Q: What does DFT (r2SCAN) give for NiAs-type NbS (space group P63/mmc)?
A: The unit cell volume (Z = 2) is 62.44 Å³.

Task: estimate the r²SCAN+rVV10 result for Ag2HgSnSe2S2 (space group No. 5).
Answer: unit cell volume 412.8 Å³ and number of formula units Z 2

Q: What does DFT (r2SCAN) give for Cd4CBr4 (space group I4/mmm)?
A: The unit cell volume is 394.8 Å³ and the number of atoms in the cell is 18.

Q: What does SevenNet-l3i5 (machine-learned potential) give for ferroelectric orthorhombic ZrO2?
A: The volume of the conventional unit cell (12 atoms) is 141.7 Å³ and the volume per atom is 11.81 Å³.